Calculated properties

crystal; symmetry; theory; VB1–VB2 splitting at the VBM [eV]
SrN6; Fddd; a calculation of effective masses (r2SCAN on HSE06's structure, without spin-orbit coupling); 0.40